Simulation summary

## Y₃C [R-3m]
DFT-r2SCAN results
unit cell volume (hexagonal axes): 309.3 Å³
number of formula units Z: 3

## YWN₃ [C2/m]
DFT-PBEsol results
unit cell volume (20 atoms): 283.0 Å³
volume per atom: 14.15 Å³

## bismuth disulfide [P6₃/mmc]
r2SCAN+D3(BJ) results
unit cell volume: 144.4 Å³
number of formula units Z: 2
volume per atom: 24.07 Å³

## ordered Mg₀.₄Zn₀.₆O [Imm2]
DFT-r2SCAN results
unit cell volume (20 atoms): 236.5 Å³